| Crystal | Space group | Method | Electric field gradient (EFG) V_zz at nitrogen nuclei [×10²¹ V/m²] | N-site field-gradient asymmetry parameter | N quadrupolar coupling constant C_Q (absolute value) [MHz] | max. NQR freq. (N) [MHz] | Electric field gradient (EFG) V_zz at bromine nuclei [×10²¹ V/m²] | Br-site field-gradient asymmetry parameter |
|---|---|---|---|---|---|---|---|---|
| C₁₆H₁₈BrNO₄ | No. 4 | r²SCAN+rVV10 | -2.77 | 0.09 | 1.37 | 1.06 | 72.0 | 0.08 |